Calculated properties

manganese metasilicate (C2/c, monoclinic), (0 1 0) surface plane, top layer MnO2, then Mn by r2SCAN+U → on-site magnetic moment μ of the outermost Mn atoms 3.90 Bohr magnetons
nickel niobate (P4_2/mnm, tetragonal), (1 0 0) surface plane, top layer 3 O, then NiNb2 by r2SCAN+U → on-site magnetic moment μ of the outermost Ni atoms 1.68 Bohr magnetons
CaV3Sb4 (Fmmm, orthorhombic), (0 1 1) surface plane, top layer Sb, then Sb by DFT-r2SCAN → on-site magnetic moment μ of the outermost V atoms 2.15 Bohr magnetons
Mn2NbAl (Fm-3m, cubic), (1 1 0) surface plane, top layer Mn2NbAl, then Mn2NbAl by DFT-r2SCAN → on-site magnetic moment μ of the outermost Mn atoms 3.66 Bohr magnetons, on-site magnetic moment μ of the outermost Nb atoms 1.14 Bohr magnetons
α-manganese selenide (Fm-3m, cubic), (2 1 0) surface plane, top layer MnSe, then MnSe by DFT-r2SCAN → on-site magnetic moment μ of the outermost Mn atoms 4.26 Bohr magnetons
C14H9CuNO5 (P2_1, monoclinic), (1 0 0) surface plane, top layer H (out of C3H3), then H (out of CH), 2 C (out of C3H2), H, CH2 (out of C3H2), N, C, C (out of CH), C3H2 (out of C3H3) and C by r2SCAN+rVV10 → on-site magnetic moment μ of the outermost Cu atoms 0.69 Bohr magnetons
Ba4Mn3ScO12 (R-3m), (01-12) surface, ending in BaO over Ba by DFT-r2SCAN → on-site magnetic moment μ of the outermost Mn atoms 2.14 Bohr magnetons
SrLa2RhO6 (P2_1/c, monoclinic), (1 0 -1) surface plane, top layer O, then O, O and La by DFT-r2SCAN → on-site magnetic moment μ of the outermost Rh atoms 0.52 Bohr magnetons
CaCoSi2O6 pyroxene, (1 1 0) surface plane, top layer O, then Co, O and Si by r2SCAN+U → on-site magnetic moment μ of the outermost Co atoms 2.51 Bohr magnetons
SrRhF6 (P-1, triclinic), (1 -1 0) surface plane, top layer F, then F and F by DFT-r2SCAN → on-site magnetic moment μ of the outermost Rh atoms 0.58 Bohr magnetons
Co2B2O5 (P-1), (10-1) surface, ending in O over Co by r2SCAN+U → on-site magnetic moment μ of the outermost Co atoms 2.51 Bohr magnetons
MnSn4Te5 (I4), (100) surface, ending in Te over Sn by r2SCAN+rVV10 → on-site magnetic moment μ of the outermost Mn atoms 4.41 Bohr magnetons